CH3CoNa3O7P2(0 0 1) surface in P21/m, No. 11, top layer 2 Na, then O, from the bulk band edges | r²SCAN+rVV10 | surface ionization potential (IP): 2.27 eV
WSn<sub>3</sub>O<sub>6</sub> (001) surface in P2<sub>1</sub>/m | r²SCAN | surface ionization potential (IP): 5.47 eV
Mg3NF3 in Pm-3m, (110) surface, ending in half a plane of Mg2F2 over MgNF, from the bulk band edges | r²SCAN | surface ionization potential (IP): 3.77 eV
HfAgYS<sub>4</sub> (110) surface in Imma, terminated by half a plane of Ag, with S beneath, from the bulk band edges | HSE | surface ionization potential (IP): 5.85 eV
VTaO<sub>5</sub> (001) surface in P4/n, terminated by O (out of 5 O), with Ta, 4 O (out of 5 O) and 2 V beneath, from the bulk band edges | r²SCAN | surface ionization potential (IP): 9.24 eV
BiInPd<sub>2</sub>Ti<sub>2</sub> (101) surface in I-42d, Pd-terminated, with TiBi, Pd and TiIn beneath, from the bulk band edges | HSE | surface ionization potential (IP): 4.36 eV
antimony tritelluride (001) surface in Pnma | r²SCAN+rVV10 | surface ionization potential (IP): 4.94 eV
rock-salt strontium monotelluride (210) surface in Fm-3m, SrTe-terminated, with SrTe beneath, from the bulk band edges | r²SCAN+rVV10 | surface ionization potential (IP): 4.73 eV
Cu6Zn3As4S12 in R3, (11-20) surface, ending in As over S and ZnS, from the bulk band edges | r²SCAN | surface ionization potential (IP): 5.04 eV
BaSrMnWO6(1 1 0) surface in F-43m, No. 216, top layer 2 O, then BaSrMnWO2, from the bulk band edges | HSE | surface ionization potential (IP): 5.63 eV
Bi6GeTe10 in R-3m, (0001) surface, ending in Te over Bi, Te, Bi, Te, Te, Bi, Te and Ge, from the bulk band edges | r²SCAN+rVV10 | surface ionization potential (IP): 5.13 eV
GaMg<sub>2</sub>PN<sub>4</sub> (110) surface in Pmn2<sub>1</sub>, Ga-terminated, with N beneath, from the bulk band edges | r²SCAN | surface ionization potential (IP): 4.47 eV
Rb2WO4 in C2/m, (001) surface, ending in O over O and Rb, from the bulk band edges | HSE | surface ionization potential (IP): 7.53 eV
copper indium disulfide (100) surface in Pna2<sub>1</sub>, CuInS-terminated, with S beneath, from the bulk band edges | HSE | surface ionization potential (IP): 5.76 eV [measured: CuInS2 (I-42d): surface ionisation energy = 5.05 eV]
CdAg<sub>2</sub>GeTe<sub>2</sub>Se<sub>2</sub> (20-1) surface in C2, Ag-terminated, with Se beneath, from the bulk band edges | HSE | surface ionization potential (IP): 5.93 eV
Cu2GeSSe2 in Cmc21, (100) surface, 11.5 Å film | BLYP | surface ionization potential (IP): 4.51 eV
ordered Mg<sub>0.2</sub>Hg<sub>0.8</sub>S (10-10) surface in P3m1, Mg<sub>2</sub>Hg<sub>3</sub>S<sub>5</sub>-terminated, with Hg<sub>5</sub>S<sub>5</sub> beneath, from the bulk band edges | r²SCAN+rVV10 | surface ionization potential (IP): 5.73 eV
PtGeSeS<sub>2</sub> (20-1) surface in C2/m, Se-terminated, with Pt beneath, from the bulk band edges | r²SCAN+rVV10 | surface ionization potential (IP): 5.64 eV
Ag<sub>2</sub>GeSe<sub>2</sub>S (100) surface in Cmc2<sub>1</sub> | r²SCAN | surface ionization potential (IP): 5.63 eV
ordered Sb<sub>2</sub>Se<sub>1.5</sub>S<sub>1.5</sub> (011) surface in Pmc2<sub>1</sub>, S-terminated, with S beneath, from the bulk band edges | HSE | surface ionization potential (IP): 6.23 eV
CaLa2Se4 in I-42d, (100) surface, ending in half a plane of Se over La, 2 Se and 2 La, from the bulk band edges | r²SCAN+rVV10 | surface ionization potential (IP): 5.02 eV
ordered In<sub>0.5</sub>Al<sub>0.5</sub>Sb (11-20) surface in R3m, InAlSb<sub>2</sub>-terminated, with InAlSb<sub>2</sub> beneath, from the bulk band edges | r²SCAN+rVV10 | surface ionization potential (IP): 4.76 eV
ordered MoSSe<sub>0.5</sub>Te<sub>0.5</sub> in Pm, nanosheet, 4-layer stack | DFT-LDA (remark: doubtful) | surface ionization potential (IP): 4.12 eV
Li2MoO4 in R-3, (21-31) surface, ending in Li over Li and O, from the bulk band edges | r²SCAN | surface ionization potential (IP): 7.42 eV
V<sub>2</sub>Sc<sub>4</sub>O<sub>9</sub> (01-12) surface in P-3c1 | r²SCAN | surface ionization potential (IP): 3.46 eV
double perovskite IrNd<sub>2</sub>NaO<sub>6</sub> (010) surface, O-terminated, with O and Nd beneath, from the bulk band edges | r²SCAN (remark: 4f levels left out) | surface ionization potential (IP): 4.33 eV
half-Heusler RhHfSb (111) surface, Hf-terminated, with Rh beneath, from the bulk band edges | HSE | surface ionization potential (IP): 3.99 eV
YLi<sub>2</sub>RbCl<sub>6</sub> (11-20) surface in R-3, t<sub>film</sub> = 13.0 Å | r²SCAN+rVV10 | surface ionization potential (IP): 7.56 eV
W3MoS4Te4, Se substituting for S (site 2 of 2) in a sheet, 1 in 12 | r²SCAN | ionization potential (IP): 5.22 eV
Fe<sub>9</sub>Na<sub>7</sub>O<sub>18</sub> (001) surface in P-1 | r²SCAN+U+rVV10 | surface ionization potential (IP): 4.57 eV
NbLuSr<sub>2</sub>O<sub>6</sub> (010) surface in P2<sub>1</sub>/c, t<sub>film</sub> = 5.8 Å | HSE | surface ionization potential (IP): 5.72 eV
ScSbS<sub>3</sub> (001) surface in P2<sub>1</sub>/m | r²SCAN+rVV10 | surface ionization potential (IP): 5.78 eV